First-principles data

Crystal, Space group, Case, Method, Result
YCu2Al, R-3m, -, optB88-vdW, volume per atom 18 Å³/atom
rhombohedral BaMgS2O8, R-3, 300 K, r2SCAN, intragranular κ_lat along the a axis (grain size 100 nm) 2.4 W/m-K; lattice thermal conductivity along the b axis within a single 100 nm grain 2.4 W/m-K; κL along c in a single 100 nm grain 1.4 W/m-K